Formula	Space group	Method	Result
Mg2Ta4Se3S5	Pm	PBEsol	unit cell volume 260.3 Å³; number of formula units Z 1
MnFePd3Co3	No. 38	PET-OMat-S (machine-learned potential)	unit cell volume (Z = 2) 210.8 Å³; volume per atom 13.18 Å³